Fm-3m BaSe(100) on P212121 BaSiO3(001); r2SCAN+rVV10 with HSE06 band edges; VBM of BaSe relative to BaSiO3 2.50 eV; CBM of BaSe relative to BaSiO3 -1.29 eV
cubic ZnSe(110) on an orthorhombic Sc2Se3(001) substrate; r2SCAN+rVV10 with HSE06 band edges; VBM of ZnSe relative to Sc2Se3 -0.364 eV; CBM of ZnSe relative to Sc2Se3 0.728 eV
cubic GaAs(100) on a tetragonal AlGaAs2(001) [zincblende (100)] substrate, lattice match 4; r2SCAN+rVV10 (remark: not checked against measurements); VBM of GaAs relative to AlGaAs2 0.25 eV; CBM of GaAs relative to AlGaAs2 -0.20 eV [expt.: the interface of GaAs with Ga0.5Al0.5As: valence band offset = 210 meV (GaAs's edge is the higher, deduced from modulation-doped p-channel heterojunction)]
F-43m InP(110) on I-42d ZnSiAs2(101); r2SCAN+rVV10 with HSE06 band edges; VBM of InP relative to ZnSiAs2 -0.27 eV; CBM of InP relative to ZnSiAs2 -0.58 eV
P63mc GaN(10-10) on Pmn21 AgCd2GaS4(110); r2SCAN+rVV10 with HSE06 band edges; VBM of GaN relative to AgCd2GaS4 -0.634 eV; CBM of GaN relative to AgCd2GaS4 0.340 eV
Fm-3m K2S(110) on P63/mmc Mg3BN3(10-10); r2SCAN+rVV10 with HSE06 band edges; VBM of K2S relative to Mg3BN3 -0.615 eV; CBM of K2S relative to Mg3BN3 0.162 eV
β-SiB3(110) on a cubic BaSnO3(110) substrate; r2SCAN+rVV10 with HSE06 band edges; VBM of SiB3 relative to BaSnO3 1.93 eV; CBM of SiB3 relative to BaSnO3 1.54 eV
cubic Si(111) on an orthorhombic Si2N2O(010) substrate; r2SCAN+rVV10 with HSE06 band edges; VBM of Si relative to Si2N2O 2.36 eV; CBM of Si relative to Si2N2O -3.18 eV
SiO2(001) [P41212] on a cubic C(100) substrate; r2SCAN+rVV10 with HSE06 band edges; VBM of SiO2 relative to C -2.91 eV; CBM of SiO2 relative to C -0.662 eV
cubic Si(100) on an olivine-type BeAl2O4(101) substrate; r2SCAN+rVV10 with HSE06 band edges; VBM of Si relative to BeAl2O4 4.09 eV; CBM of Si relative to BeAl2O4 -3.20 eV
Pn-3m SiC2N4(110) on Fd-3m Ge(110); r2SCAN+rVV10 with HSE06 band edges; VBM of SiC2N4 relative to Ge -2.77 eV; CBM of SiC2N4 relative to Ge 2.13 eV
P63mc CdS(10-10) on R-3m KNdTe2(0001); r2SCAN+rVV10 with HSE06 band edges (remark: 4f levels left out); VBM of CdS relative to KNdTe2 -2.63 eV; CBM of CdS relative to KNdTe2 -2.02 eV